Computed values

Task: estimate the SevenNet-0 (machine-learned potential) result for rhombohedral Ru₂ScLaO₆ (R3, No. 146) (remark: doubtful: it relaxed to a cell whose proportions differ from the given one's by over 8%).
Answer: cell volume (hexagonal axes, 30 atoms) 368.0 Å³

Q: What does PET-OMat-S (machine-learned potential) give for AgGaS2 (P-4m2)?
A: The cell volume is 88.16 Å³ and the number of atoms in the cell is 4.

Task: estimate the r2SCAN result for monoclinic Pd₇La₃Ge₄ (C2/m, No. 12).
Answer: cell volume 537.9 Å³, number of atoms in the cell 28 and volume per atom 19.21 Å³

Q: What does PBEsol give for ZrCoZn (Imma)?
A: The cell volume (Z = 4) is 173.6 Å³ and the volume per atom is 14.46 Å³.

Task: estimate the r²SCAN+rVV10 result for trigonal TaHf₂Se₂Te₄ (P3m1, No. 156).
Answer: cell volume 248.2 Å³ and number of atoms in the cell 9

Task: estimate the HSE06 result for orthorhombic HgMg₃SSe₃ (Amm2, No. 38).
Answer: cell volume 418.6 Å³ and number of atoms in the cell 16

Q: What does r2SCAN give for tetragonal AgNbLa₂ (P4/nmm, No. 129)?
A: The cell volume (24 atoms) is 685.2 Å³ and the volume per atom is 28.55 Å³.

Q: What does r2SCAN give for triclinic PbCuC₂O₆ (P1̄, No. 2)?
A: The cell volume is 119.1 Å³ and the number of atoms in the cell is 10.

Q: What does r2SCAN give for tetragonal EuLi₂GeSe₄ (I4̄2m, No. 121)?
A: The cell volume (Z = 2) is 379.7 Å³ and the volume per atom is 23.73 Å³.

Task: estimate the PBE result for cinnabar mercury telluride.
Answer: cell volume 202.5 Å³ and number of formula units Z 3

Task: estimate the PBEsol result for Ag3PO4 (P-43n).
Answer: cell volume (Z = 2) 213.0 Å³ and volume per atom 13.31 Å³

Q: What does LDA give for tetragonal CuRh₂Hf (P4/mmm, No. 123)?
A: The cell volume (4 atoms) is 55.90 Å³.

Q: What does r²SCAN+rVV10 give for rhombohedral BiRa₃O₃Br₃ (R3m, No. 160)?
A: The cell volume (hexagonal axes, Z = 3) is 910.2 Å³.

Q: What does Stillinger-Weber (force field) give for trigonal ZnHgS₂ (P3m1, No. 156)?
A: The cell volume is 89.25 Å³, the number of atoms in the cell is 4 and the volume per atom is 22.31 Å³.

Q: What does r2SCAN give for beta-beryllium oxide?
A: The cell volume is 56.88 Å³, the number of formula units Z is 4 and the volume per atom is 7.110 Å³.

Q: What does PBE give for monoclinic Ga₅In₃As₈ (Cm, No. 8)?
A: The cell volume is 827.9 Å³, the number of formula units Z is 2 and the volume per atom is 25.87 Å³.

Q: What does r2SCAN give for monoclinic BiCs₂SbTe₄ (C2/m, No. 12)?
A: The cell volume is 650.6 Å³ and the number of formula units Z is 2.

Task: estimate the PBEsol result for ScGa2Al3N6 (Cm).
Answer: cell volume 272.6 Å³, number of atoms in the cell 24 and volume per atom 11.36 Å³

Task: estimate the r2SCAN result for Ti2NbMo5 (I4/mmm).
Answer: cell volume 253.8 Å³ and number of atoms in the cell 16

Q: What does HSE06 give for CsLiMoO4 (F-43m)?
A: The cell volume is 600.0 Å³, the number of formula units Z is 4 and the volume per atom is 21.43 Å³.

Task: estimate the r²SCAN+rVV10 result for tetragonal SnLaSe (I4/mmm, No. 139).
Answer: cell volume 338.8 Å³ and number of atoms in the cell 12

Task: estimate the r2SCAN result for tetragonal PdRhCo₂ (P4/mmm, No. 123).
Answer: cell volume 52.04 Å³ and number of atoms in the cell 4

Task: estimate the SevenNet-0+D3(BJ) (machine-learned potential) result for triclinic As₂OSeS (P1, No. 1).
Answer: cell volume 206.0 Å³ and number of formula units Z 2

Q: What does r2SCAN give for orthorhombic FeSc₂Si₂ (Immm, No. 71)?
A: The cell volume is 163.1 Å³ and the number of atoms in the cell is 10.

Task: estimate the r²SCAN+rVV10 result for rhombohedral Sb₂TeSe₂ (R3m, No. 160).
Answer: cell volume (hexagonal axes) 436.9 Å³, number of formula units Z 3 and volume per atom 29.13 Å³

Task: estimate the LDA result for orthorhombic TiPbCl₆ (Pmma, No. 51).
Answer: cell volume 381.2 Å³, number of formula units Z 2 and volume per atom 23.83 Å³

Q: What does PBEsol give for SnPbSi4C2Ge4 (Cm) (remark: doubtful: it relaxed to a cell whose proportions differ from the given one's by over 8%)?
A: The cell volume (Z = 2) is 475.2 Å³.

Q: What does r2SCAN give for trigonal V₃Cr₂Se₆ (P312, No. 149)?
A: The cell volume (11 atoms) is 207.7 Å³ and the volume per atom is 18.88 Å³.

Task: estimate the r²SCAN+rVV10 result for monoclinic Sn₅SiP₆ (Cm, No. 8).
Answer: cell volume 614.0 Å³ and number of formula units Z 2

Q: What does rev-vdW-DF2 give for RbO4Cl (F-43m)?
A: The cell volume (Z = 4) is 445.3 Å³.

Q: What does rev-vdW-DF2 give for orthorhombic ScSe₃ (Cmcm, No. 63)?
A: The cell volume (16 atoms) is 338.4 Å³ and the volume per atom is 21.15 Å³.

Q: What does PBEsol give for monoclinic Si₅C₃Ge₂ (C2, No. 5)?
A: The cell volume (Z = 2) is 278.0 Å³.